First-principles data

formula; symmetry; system; theory; result
KLaS2; R-3m; at 3 GPa; PBEsol; hole mass (harmonic mean over directions) 0.722 m_e
Nb₂W₃; I4/mmm; -; PBE; density of states within about 0.2 eV of the Fermi level 0.509 states/eV per atom
MnPV; P-62m; double counting: fixed, kelvin: 600; PBEsol+DMFT at 600 K with a fixed double counting, paramagnetic; "paramagnet's gap by DMFT 0.0 eV; mass enhancement by DMFT 2.4; electronic heat capacity coefficient γ by DMFT, per formula unit 41.7 mJ/(mol K²); paramagnet's largest lasting local moment along one axis by DMFT 1.1 μB; largest instantaneous local moment along one axis by DMFT 2.19 μB"
MgAgP; F-43m; -; PBEsol; lowest optical phonon at the zone centre (negative if imaginary) 176.7 cm⁻¹
LiNa₂Sb; F-43m; -; PBE; computed band gap 0.73 eV
Ga₂GeN₄Zn; P-42m; -; HSE06; net moment 0.00 μB per atom
Rb2MgCrCl6; I4/mmm; -; r²SCAN+U+rVV10; energy of formation -1.98 eV per atom
LiV4O5; P-1; -; r2SCAN; energy of formation -2.37 eV per atom
CrSiZr; Pnma; -; r2SCAN; "density 5.77 g/cm³; energy above competing phases 25 meV/atom; cohesive energy 5.25 eV/atom; states at Fermi level 0.58 per eV per atom"
Hg₃SSe₃Tl₂; P-1; -; HSE06+D3; net moment 0.00 μB per atom
Pt₃Y₂Zn; Pmc2₁; -; r2SCAN; "density 11.78 g/cm³; energy above competing phases 46 meV/atom; cohesive energy 5.57 eV/atom; states at Fermi level 0.50 per eV per atom"
Mo₂S₆W; Cm; sheet, 1 ML; PBE+D3(BJ); cleavage energy 0.53 J/m²